{"formula": "tetragonal Ag4CuF6", "sg": "P4/mnc", "xc": "r2SCAN meta-GGA", "mean electron mass [electron masses]": 0.55}
{"formula": "AuRhTe4", "sg": "P2/m", "xc": "r2SCAN+rVV10", "plasma frequency [eV]": 2.11, "rms Fermi velocity [×10⁵ m/s]": 4.44, "resistivity times mean free path [×10⁻¹⁶ Ω m²]": 51.2, "lowest plasma frequency [eV]": 1.33, "highest plasma frequency [eV]": 2.52, "resistivity times mean free path along best axis [×10⁻¹⁶ Ω m²]": 37.7}
{"formula": "La2SbP", "sg": "P4/mmm", "xc": "HSE06 hybrid DFT", "theoretical band gap [eV]": 0.00}
{"formula": "rhombohedral TaMoCo10", "sg": "R-3", "xc": "r2SCAN-L", "net moment [μB per atom]": 0.95}